| formula | symmetry | functional | conventional cell volume [Å³] | number of formula units Z |
|---|---|---|---|---|
| gamma-AgMgSb | - | DFT-PBE | 284.2 | 4 |
| Ge₂Sn₂SSe₃ | Pmm2 | DFT-r2SCAN | 199.7 | 1 |